Compound & Space group & Theory & Result \\
\hline
HfMgN2 & Pnma, #62 & HSE & calculated smallest valence-to-conduction band separation at the same k-point 2.73 eV; bandgap calculated with spin–orbit coupling (SOC) 2.64 eV; calculated smallest same-k valence-to-conduction gap with SOC 2.73 eV \\
Gd16In4Ir4O & F-43m, #216 & r²SCAN & gadolinium 5d occupation number per atom 2.1; occupied Gd 5d band centre relative to EF -1.81 eV; gadolinium 4f occupation number per atom 7.0; occupied Gd 4f band centre relative to EF -5.36 eV; iridium 5d occupation number per atom 8.0; occupied Ir 5d band centre relative to EF -2.74 eV \\